Simulation summary

## MgMnIn4Se5S3 (space group P1)
PET-OMat-S (machine-learned potential) results
transverse wave speed c$_{T}$ in a polycrystalline solid: 1.955 km s⁻¹
θ$_{D}$^el: 223.4 K

## HgAgCuGeS$_{3}$Te (space group P1, no. 1)
PET-OMat-S (machine-learned potential) results
transverse wave speed c$_{T}$ in a polycrystalline solid: 1.820 km s⁻¹
θ$_{D}$^el: 210.4 K

## Ga$_{2}$ZnY$_{9}$ (space group Cmmm, no. 65)
DFT (r2SCAN) results
transverse wave speed c$_{T}$ in a polycrystalline solid: 2.440 km s⁻¹
θ$_{D}$^el: 264.3 K